Simulation summary

Within r²SCAN+U, Mn₅W(PO₄)₆ [P1] is found to have a V/N of 12.7 Å^3/atom.
Within HSE06, P substituting for Se (site 3 of 3) in La6GeSe5 [C2/m] (1 in 15) is found to have an energy of substitution of 0.58 eV.